{"compound": "Na3ICl2", "space_group": "C2/c", "method": "GGA-PBE", "enthalpy of formation [eV atom⁻¹]": -1.61}